Simulation summary

Br1 Ge1 Mn1 O2 in No. 11 by r2SCAN+U+rVV10 shifted to the HSE06 gap => refractive index at long wavelengths 2.41, electronic permittivity 5.82, refractive index at 589 nm 2.01, birefringence at long wavelengths 0.701, birefringence at 589 nm 1.503, onset of direct absorption at 1 per μm 1.71 eV